Crystal	Symmetry	Theory	WGP extinction ratio at 193 nm [dB]	TM transmittance of the wire-grid polarizer at 193 nm [%]
La₅YO₆Te₃	Imm2	Meep, on r2SCAN+rVV10 with the gap of HSE06	34.8	25
Ba2(O2)F2	C2/m	Meep, on r2SCAN with the gap of HSE06	2.6	81